Calculations on Y5Ac4Rh3Au3 in R3 with r2SCAN yield a magnetic moment per formula unit of 0.00 μB. Calculations on TiNb₂B₂ in P4/mbm, no. 127 with r2SCAN yield a magnetic moment per formula unit of 0.00 μB. With r2SCAN, we obtain for BiFeO₄ in Cmmm, no. 65 a magnetic moment of 0.00 μB per formula unit. With PBEsol+SOC, we obtain for alpha-NiMoO4 in C2/m a total spin moment per formula unit of 2.00 μB. With HSE06, we obtain for gadolinium scandium oxide in P6₃/mmc, no. 194 (remark: other calculations of this phase find no net moment) a total spin moment of 7.0 μB per formula unit. Calculations on K₂CuV₂O₆(O₂) in Pc, no. 7 with r²SCAN+U yield a total magnetic moment of 0.00 μB/formula unit. With AM05, we obtain for LaOs4Sb12 in Im-3 a net moment of 0.00 μB/formula unit. Calculations on ScZr₇Co₁₆In₈ in Fm-3m, no. 225 with r2SCAN yield a net moment per formula unit of 0.00 μB.